First-principles data

crystal  symmetry  method  result
Ba2La2Cu2Ti2O11  P4/mmm, tetragonal  r2SCAN  conventional cell volume 245.1 Å³; number of atoms in the cell 19
BeCd3TeSe3  R3m, rhombohedral  PBEsol  unit cell volume (hexagonal axes, 24 atoms) 629.8 Å³